First-principles data

Formula; Space group; Method; Result
Fe-Rh compound Fe3Rh5; Cmmm, No. 65; r²SCAN; "cell volume V 216.3 Å³; number of atoms in the cell 16"
strontium hafnium tin oxide Sr2HfSnO6; Fm-3m, No. 225; r²SCAN; conventional cell volume (40 atoms) 545.3 Å³
Mn4Fe2Pd2CoNi3; I4mm, No. 107; SevenNet-l3i5 (machine-learned potential); "cell volume V 314.8 Å³; number of atoms in the cell 24"
ruthenium rhodium boride RuRh6B3; P6_3mc, No. 186; r²SCAN; "unit cell volume 231.0 Å³; number of formula units Z 2"
rhodium copper tin silicide Rh6Cu3SnSi2; Immm, No. 71; GGA-PBEsol; volume of the conventional unit cell (Z = 2) 312.6 Å³
NaBa2Th2Os6Si6; I4/mmm, No. 139; r²SCAN; cell volume (Z = 2) 756.8 Å³
Ti3Sn; Cmcm; MACE-MPA-0 (machine-learned potential); unit cell volume (Z = 4) 286.9 Å³
ruthenium nickel silicide Ru2NiSi6; Immm, No. 71; SevenNet-l3i5 (machine-learned potential); unit cell volume (Z = 2) 256.9 Å³
La-Pt-Sn compound LaPt5Sn2; Immm, No. 71; r²SCAN; cell volume (16 atoms) 319.4 Å³
Mn-Fe compound MnFe3; P-6m2, No. 187; PET-OMat-S (machine-learned potential); unit-cell volume (4 atoms) 40.84 Å³
potassium titanium telluride K2TiTe3; Cmc2_1, No. 36; GGA-PBE; "cell volume V 929.0 Å³; number of atoms in the cell 24; volume per atom 38.71 Å³"
BaCO3; C2/m; r²SCAN; "unit cell volume 313.8 Å³; number of formula units Z 4; volume per atom 15.69 Å³"